First-principles data

Calculations on InScN2 (space group No. 166) with MACE-MPA-0 (machine-learned potential) yield a unit cell volume (hexagonal axes) of 146.0 Å³, a number of atoms in the cell of 12 and a volume per atom of 12.17 Å³.
With PET-OMat-S (machine-learned potential), we obtain for Zr5Hf2C3N4 (space group No. 160) a unit cell volume (hexagonal axes) of 521.3 Å³ and a number of atoms in the cell of 42.
With r2SCAN meta-GGA, we obtain for HfCu3O5 (space group No. 12) a unit cell volume (Z = 4) of 396.0 Å³.
Calculations on Rh6Ca2B3 (space group No. 25) with r2SCAN meta-GGA yield a unit cell volume (11 atoms) of 150.6 Å³.
With r2SCAN meta-GGA, we obtain for Pt2TiO6 (space group No. 162) a unit cell volume of 95.41 Å³ and a number of atoms in the cell of 9.
With r2SCAN meta-GGA, we obtain for InFeLa3S7 (space group No. 173) (remark: not the ground state; doubtful: the run may have ended in a false, metastable or unconverged electronic or spin state) a unit cell volume of 571.0 Å³ and a number of formula units Z of 2.
Calculations on IrNiGeSi (space group Pm) with GGA-PBE yield a unit cell volume of 115.2 Å³ and a number of atoms in the cell of 8.
Calculations on Pt3Ti5 (space group No. 115) with r2SCAN-L yield a unit cell volume (Z = 1) of 126.0 Å³.
Calculations on TiAlKO4 (space group No. 173) with r2SCAN meta-GGA yield a unit cell volume of 229.3 Å³ and a number of formula units Z of 2.
Calculations on ZnPdEr (space group No. 189) with r2SCAN meta-GGA yield a unit cell volume (Z = 3) of 169.9 Å³.
With GGA-PBEsol, we obtain for CrB-type NbB (space group Cmcm) a unit cell volume (8 atoms) of 89.77 Å³.
With r2SCAN meta-GGA, we obtain for vacancy-ordered double perovskite cesium hexachlorostannate (space group No. 225) a unit cell volume of 1151 Å³ and a number of atoms in the cell of 36.
Calculations on Nb3Te (space group No. 223) with DFT-LDA yield a unit cell volume (8 atoms) of 140.3 Å³ and a volume per atom of 17.54 Å³.
Calculations on Sn2NaYS4 (space group No. 10) with r2SCAN meta-GGA yield a unit cell volume (Z = 1) of 188.9 Å³ and a volume per atom of 23.61 Å³.
With GGA-PBEsol, we obtain for PbCdS2 (space group R-3m) a unit cell volume (hexagonal axes) of 270.5 Å³ and a number of atoms in the cell of 12.
With r2SCAN+rVV10, we obtain for Hf2GaSbTe2 (space group No. 115) a unit cell volume of 134.5 Å³ and a number of atoms in the cell of 6.
With SevenNet-l3i5 (machine-learned potential), we obtain for CdPb3Te4 (space group No. 215) a unit cell volume of 366.3 Å³ and a number of atoms in the cell of 8.
With MACE-MPA-0+D3(BJ) (machine-learned potential), we obtain for wurtzite aluminum nitride a unit cell volume of 41.68 Å³ and a number of formula units Z of 2.
With PET-MAD-S 1.6 (machine-learned potential), we obtain for Cu2CaBaP2 (space group No. 164) a unit cell volume of 124.0 Å³ and a number of formula units Z of 1.
With DFT-LDA, we obtain for Ga2Al2LuN5 (space group No. 160) a unit cell volume (hexagonal axes) of 350.0 Å³, a number of formula units Z of 3 and a volume per atom of 11.67 Å³.
With GGA-PBEsol, we obtain for ScAlRh2 (space group P4/mmm) a unit cell volume (4 atoms) of 58.28 Å³.
Calculations on VLa2O5 (space group No. 62) with r2SCAN+U yield a unit cell volume of 491.8 Å³ and a number of formula units Z of 4.
With r2SCAN meta-GGA, we obtain for CsV3O8 (space group P21/m) a unit cell volume (Z = 2) of 353.8 Å³.
Calculations on 10H-zinc sulfide with Stillinger-Weber (force field) yield a unit cell volume (Z = 10) of 394.9 Å³.